DFT results

Calculations on C14H15BrO3 in P2_1 with r2SCAN+rVV10 shifted to the HSE06 gap yield a long-wavelength index of refraction of 1.71, a high-frequency relative permittivity of 2.92, a 589 nm refractive index of 1.74, a Δn (long-wavelength limit) of 0.250, a birefringence Δn at 589 nm of 0.284 and an Abbe's number of 28.

With PET-OMat-S (machine-learned potential), we obtain for Fe4RbKSe4 in P4/mmm (SL with (m, n) = (1, 1)) a Hill shear modulus of 18.28 GPa, a polycrystalline Young's modulus (Hill) of 42.88 GPa, a Poisson's ratio νH in the Hill approximation of 0.173, a longitudinal wave velocity of the polycrystalline aggregate of 3.009 km/s, a polycrystalline transverse sound velocity of 1.893 km/s and a ΘD (elastic) of 222.7 K.

With r2SCAN, we obtain for Cs2SrCdCl6 in Fm-3m an atomic volume of 32 Å^3/atom.

Calculations on Ag3PuCl8 in C2/m with r2SCAN+rVV10 yield a mean atoms-in-molecules (AIM) basin volume for Ag of 18.3 Å3, a mean atoms-in-molecules (AIM) basin volume for Pu of 17.8 Å3 and a mean atoms-in-molecules (AIM) basin volume for Cl of 28.4 Å3.

With r2SCAN, we obtain for HfNbN in P3m1 a width of the hyperbolic frequency range of 0.00 eV and a ⟨ε2^inter⟩ (800–2500 nm) of 37.

Calculations on Fm-3m HfO2(111) on Fm-3m GeTe(100) with r2SCAN+rVV10 with HSE06 band edges yield a VBM of HfO2 relative to GeTe of -3.97 eV and a CBM of HfO2 relative to GeTe of 1.18 eV.

With vdW-DF-cx, we obtain for GdAlO3 perovskite in Pnma a shear modulus of a randomly oriented polycrystal of 116 GPa, a Young's modulus of a randomly oriented polycrystal of 291 GPa, an isotropic transverse contraction ratio of 0.252, an elastic constant C11 of 292 GPa, an elastic constant C12 of 120 GPa and an elastic constant C13 of 123 GPa. In the lab, it shows a shear modulus of 120 GPa (perovskite, isotropic aggregate value).

With r2SCAN with HSE06 band edges, we obtain for a S atom occupying a P lattice site in Sr3P14 in P2_1/c (at (0.43, 0.55, 0.82), Wyckoff 4e, for the growth condition that minimizes the defect's E_f) (remark: further charges may be stable) an E_form (EF at midgap) of 1.88 eV.

With r2SCAN+rVV10 shifted to the HSE06 gap, we obtain for CaSn2S5 in Pmmn a theoretical E_onset − Eg of 0.07 eV, a photon energy at which the direct absorption coefficient reaches 10 μm⁻¹ of 3.44 eV, a direct optical absorption coefficient α at λ = 589 nm of 0.00 per μm and an ideal solar cell efficiency for a 0.5 μm thick absorber with direct absorption only of 16.1 %.

With r2SCAN, we obtain for Au3InGe in P2_1/m a size of the Ge NMR quadrupolar coupling CQ of 60.2 MHz and a highest NQR transition frequency for Ge of 9.58 MHz.

Calculations on hole transport in Mg3Sn2O7 in Cmc2_1 with r2SCAN with spin–orbit coupling (remark: The holes are so heavy that they may hop rather than move in bands, which the calculation assumes) yield a Seebeck coefficient (1e+18 cm⁻³ doping, 600 K) of 858 uV/K, a Seebeck coefficient (1e+19 cm⁻³ doping, 600 K) of 660 uV/K, a Seebeck coefficient (1e+20 cm⁻³ doping, 600 K) of 462 uV/K and a Seebeck coefficient (1e+21 cm⁻³ doping, 600 K) of 265 uV/K.

With r2SCAN with spin–orbit coupling, we obtain for Li6CuCl8 in I4/mmm a Cu orbital moment for magnetization along the c axis of 0.075 μB and a Cu orbital moment for magnetization along [1 −1 0] of 0.027 μB.

Calculations on CuAl2SeTe3 in P1 with MACE-MPA-0 (machine-learned potential) yield an E_f of -0.4 eV/atom.

With r2SCAN with spin–orbit coupling, we obtain for hole transport in scandium vanadate in P2/c a maximum power factor divided by relaxation time at 300 K of 11 ×10¹⁰ W/(m K² s), a maximum power factor divided by relaxation time at 600 K of 27 ×10¹⁰ W/(m K² s) and a maximum power factor divided by relaxation time at 900 K of 41 ×10¹⁰ W/(m K² s).

Calculations on Hf4NbC4 in I4/m with r2SCAN (remark: metallic, and in good metals electrons carry most of the heat) yield a ratio of bulk to shear moduli (K/G) of 1.50, a longitudinal wave velocity of 5.88 km/s, a transverse elastic wave velocity vt of 3.49 km/s, a mean sound speed of 3.87 km/s, a θ_Debye of 483 K and a minimum lattice thermal conductivity κ_min of 1.3 W/m-K.

Calculations on SrCu2O2 in I4_1/amd ((001) biaxial strain, ε = +1%) with r2SCAN yield a minimum optical phonon frequency ω_min at the Γ point (imaginary modes negative) of 59.38 cm^-1, an orientation-averaged phonon thermal conductivity at 300 K of 2.408 W/m-K, a κL perpendicular to c at 300 K of 2.243 W/m-K, a lattice thermal conductivity κL along c at 300 K of 2.738 W/m-K and an average lattice thermal conductivity of the isotopically pure crystal at 300 K of 2.421 W/m-K.

With r2SCAN+rVV10, we obtain for C10H8Cl2N2OSV in P-1 a main component Vzz of the EFG tensor at V of 7.42 ×10²¹ V/m², a η of the EFG at V of 0.05, a size of the V NMR quadrupolar coupling CQ of 9.32 MHz, a highest NQR transition frequency for V of 2.00 MHz, a main component Vzz of the EFG tensor at O of -2.50 ×10²¹ V/m² and a η of the EFG at O of 0.33.

With r2SCAN, we obtain for delta-Ni2Al3 a magnetization M of 0.0 μB per atom.

Calculations on Co4Ni15Ga in P4/mmm with r2SCAN with spin–orbit coupling yield a magnetocrystalline anisotropy energy per unit volume of 0.37 MJ/m³, a magnetic hardness parameter κ of 0.71, a theoretical maximum energy product of 182 kJ/m³ and a spin magnetization of 0.96 T.

Calculations on CrTa2Se6 in C2/m with r2SCAN+rVV10 yield an E_f of -0.9 eV/atom.

With r2SCAN+rVV10 with HSE06 band edges, we obtain for cubic SnF3(100) on a cubic BaZrO3(100) substrate a VBM of SnF3 relative to BaZrO3 of 0.216 eV and a CBM of SnF3 relative to BaZrO3 of -0.493 eV.

With r2SCAN, we obtain for Mg2Cd4ZnTe7 in R3m a minimum optical phonon frequency ω_min at the Γ point (imaginary modes negative) of 17.63 cm^-1, an orientation-averaged phonon thermal conductivity at 300 K of 4.308 W/m-K, a κL perpendicular to c at 300 K of 4.573 W/m-K and an average lattice thermal conductivity of the isotopically pure crystal at 300 K of 4.399 W/m-K.

With SG4, we obtain for LaAg2Al2 in I4/mmm an electronic density of states near the Fermi level (within about 0.2 eV) of 0.635 states/eV per atom.

Calculations on lithium oxide in Fm-3m (shear strain of +2.25% between the [001] and [110] directions) with HSE06+BSE yield a binding energy of the lowest Q = 0 exciton of 0.966 eV, an optical gap (lowest bright exciton) of 6.179 eV and a refractive index at 589 nm including excitonic effects of 1.824. Experimentally, unstrained Li2O (Fm-3m) has a refractive index of 1.64 (at 590 nm).

Calculations on Co2Fe3Cr(PO4)6 in R3 with r2SCAN+U shifted to the HSE06 gap yield a theoretical E_onset − Eg of 0.03 eV, a photon energy at which the direct absorption coefficient reaches 10 μm⁻¹ of 0.91 eV, a direct optical absorption coefficient α at λ = 589 nm of 4.2 per μm and an ideal solar cell efficiency for a 0.5 μm thick absorber with direct absorption only of 27.3 %.

With revTPSS, we obtain for Ga2Al5Bi7 in R3m a theoretical bandgap of 0.0 eV.

Calculations on the (20-21) ScWCN surface in P6_3mc with r2SCAN yield a surface energy γ of 2.8 J/m2.

Calculations on Sc2MoO6 in P4_2/mnm (T = 300 K) with r2SCAN yield a volumetric specific heat at constant volume of 2.69 MJ/(m³ K) and a third-order force as a percentage of the second-order force for classical thermal displacements of 15.

Calculations on the (111) TaW2B3 surface in Cmcm with r2SCAN yield an electron work function of 4.6 eV.

Calculations on δ-magnesium borohydride with r2SCAN yield a shortest B–H bond length of 1.20 angstrom and a shortest Mg–H bond length of 2.04 angstrom.

Calculations on HfSnS4 in C2/m with BEEF-vdW yield an atomic volume of 25 Å^3/atom.

With HSE06, we obtain for K2CaMnBr6 in R-3 a theoretical bandgap of 5.2 eV.